Calculated properties

We ran r²SCAN on ZrIn2 in I41/amd and found that its ε1 at 633 nm is 4.9 and its ε2 at 633 nm is 25.

We ran HSE06 on Mg2AgGaTe4 in I-42m and found that its calculated band gap is 2.14 eV.